First-principles data

At the hybrid DFT (HSE06) level, monoclinic Ag₂BaGeS₂Te₂ (C2, No. 5) shows a conventional cell volume (Z = 2) of 461.5 Å³.
According to r2SCAN+rVV10, monoclinic Ag₆BaTe₄ (Cm, No. 8) has a unit cell volume (Z = 2) of 593.1 Å³.
According to DFT (LDA), bct Sn (I4/mmm) has a unit cell volume of 51.36 Å³ and a number of atoms in the cell of 2.
According to DFT (r2SCAN), rhombohedral Fe₈N₇ (R-3m, No. 166) has a unit cell volume (hexagonal axes) of 495.4 Å³ and a number of atoms in the cell of 45.